compound & space group & system & theory & remark & result & observed \\
\hline
CaCu3Ge4O12 & Im-3 & - & DFT-r2SCAN & - & average spin moment per Cu atom including induced moments 1 μB & - \\
BaGa₄O₇ & C2/c & electrons in the conduction band & r2SCAN with spin–orbit coupling & - & maximum PF/τ at 300 K 2.5 ×10¹⁰ W/(m K² s); maximum PF/τ at 600 K 7.0 ×10¹⁰ W/(m K² s); maximum PF/τ at 900 K 13 ×10¹⁰ W/(m K² s) & - \\
SrNi₂TeO₆ & R3 & 600 K & r2SCAN+U & - & lattice component of thermal conductivity (κl) 2.5 W/mK; κL (isotopically pure) 2.5 W/mK; κL at 100 nm grain size 1.9 W/mK; phonon thermal diffusivity Dph 0.77 mm²/s; CV per unit volume 3.21 MJ/(m³ K); anharmonic phonon line width in % of frequency (heat-capacity-weighted average) 5.1 & - \\
KLi₂Bi₃S₆ & C2/m & - & DFT-HSE06 & - & computed energy gap 1.9 eV & - \\
α-rhombohedral B & - & - & DFT-r2SCAN & - & bulk modulus B0 215 GPa & B (phase not stated): bulk modulus 178 GPa (isothermal) \\
Ca₂(CN₂)F₂ & P3̄m1 & p-type transport & r2SCAN with spin–orbit coupling & The holes are so heavy that they may hop rather than move in bands, which the calculation assumes & thermopower at 900 K for a doping level of 1e+18 cm⁻³ 876 μV K⁻¹; thermopower at 900 K for a doping level of 1e+19 cm⁻³ 678 μV K⁻¹; thermopower at 900 K for a doping level of 1e+20 cm⁻³ 479 μV K⁻¹; thermopower at 900 K for a doping level of 1e+21 cm⁻³ 281 μV K⁻¹ & - \\
LaY₃Au₂ & Pmc2₁ & - & DFT-r2SCAN & - & bare intraband plasma frequency ħω_p 2.35 eV; smallest eigenvalue of the unscreened plasma frequency tensor 1.72 eV; energy of the lowest-lying plasmon 11.99 eV; plasmonic figure of merit −ε′/ε″ at 633 nm 0.21; αs (opaque sample) 45 %; luminous transmittance T_lum for a 10 nm thin film 31 % & - \\
Y₂ScZrAs₄ & P2/m & - & DFT-r2SCAN & - & colour parameter L* 69; CIELAB red-green coordinate a* -2; b* coordinate in CIELAB colour space -1; C* (CIELAB color) 3 & - \\